DFT results

r2SCAN with spin–orbit coupling gives ZnGa2Se4 (P-42m, tetragonal) a undoped Seebeck coefficient with scattering by density of states (900 K) of -859 μV/K. HSE06 with spin–orbit coupling predicts that Mo3Te2Se2S2 (P3m1) has a undoped Seebeck coefficient with scattering by density of states (300 K) of -41 μV/K, a undoped Seebeck coefficient with scattering by density of states (600 K) of -69 μV/K and a undoped Seebeck coefficient with scattering by density of states (900 K) of -72 μV/K. HSE06 with spin–orbit coupling predicts that kawazulite (Bi2Te2Se) has a undoped Seebeck coefficient with scattering by density of states (300 K) of -427 μV/K, a undoped Seebeck coefficient with scattering by density of states (600 K) of -226 μV/K and a undoped Seebeck coefficient with scattering by density of states (900 K) of -164 μV/K. r2SCAN with spin–orbit coupling predicts that Li2Pd (P6/mmm, hexagonal) (remark: The undoped crystal's own electrons and holes change the coefficient by 10 μV/K or more up to 10²¹ per cm³ at 300 K, up to 10²¹ at 600 K and up to 10²¹ at 900 K, and the second set's often at heavier doping and lower temperature too. Those values, of which some even have their sign reversed, hang on the overlap, and on giving electrons and holes the same relaxation time. HSE06 gives these bands no gap) has a undoped Seebeck coefficient with scattering by density of states (300 K) of -1 μV/K, a undoped Seebeck coefficient with scattering by density of states (600 K) of -2 μV/K and a undoped Seebeck coefficient with scattering by density of states (900 K) of -2 μV/K. HSE06 with spin–orbit coupling predicts that ScSbSe3 (P2_1/m, monoclinic) has a undoped Seebeck coefficient with scattering by density of states (600 K) of 450 μV/K and a undoped Seebeck coefficient with scattering by density of states (900 K) of 294 μV/K. HSE06 with spin–orbit coupling gives Zn2SnTe4 (P-42m, tetragonal) a undoped Seebeck coefficient with scattering by density of states (300 K) of -276 μV/K, a undoped Seebeck coefficient with scattering by density of states (600 K) of -178 μV/K and a undoped Seebeck coefficient with scattering by density of states (900 K) of -150 μV/K. r2SCAN with spin–orbit coupling predicts that AgCuCdSnSe4 (I-4, tetragonal) (remark: The undoped crystal's own electrons and holes change the coefficient by 10 μV/K or more up to 10¹⁹ per cm³ at 300 K, up to 10²⁰ at 600 K and up to 10²⁰ at 900 K, and the second set's often at heavier doping and lower temperature too. Those values, of which some even have their sign reversed, hang on the gap, and on giving electrons and holes the same relaxation time. r2SCAN usually makes a gap too narrow. HSE06 gives these bands a gap of 0.56 eV) has a undoped Seebeck coefficient with scattering by density of states (300 K) of -35 μV/K, a undoped Seebeck coefficient with scattering by density of states (600 K) of -24 μV/K and a undoped Seebeck coefficient with scattering by density of states (900 K) of -17 μV/K. HSE06 with spin–orbit coupling gives GaSiTe3 (P-31m, trigonal) a undoped Seebeck coefficient with scattering by density of states (300 K) of 471 μV/K, a undoped Seebeck coefficient with scattering by density of states (600 K) of 147 μV/K and a undoped Seebeck coefficient with scattering by density of states (900 K) of -8 μV/K.